{"formula": "SrLa2InN", "sg": "P2/m", "case": "substitutional Ga on the In site, site fraction 1/6", "xc": "HSE", "substitution energy [eV]": 0.43}
{"formula": "C14H10CuN2O8", "sg": "P-1", "xc": "r2SCAN+rVV10", "net magnetization [T]": 0.037}